Calculated properties

AM05 predicts that Cd4ZnSe5 (No. 119) has a hole mass (harmonic mean over directions) of 0.185 m_e.
DFT (PBEsol) gives NaLuS2 (No. 166) (-3% (0001) biaxial strain) a lowest optical phonon at the zone centre (negative if imaginary) of 126.8 cm⁻¹, a mean electronic relative permittivity of 5.699, a long-wavelength refractive index (mean over directions) of 2.387 and a birefringence (extraordinary less ordinary index) of -0.357.